First-principles data

compound  space group  functional  min. optical phonon freq. at Γ (imag. as negative) [1/cm]  mean phonon thermal conductivity κph at a temperature of 300 K [W/(m K)]  direction-averaged lattice contribution to the thermal conductivity at 300 K with every element isotopically pure [W/(m K)]
ordered Sn0.125Si0.875  Pmm2  r2SCAN meta-GGA  87.72  45.22  49.10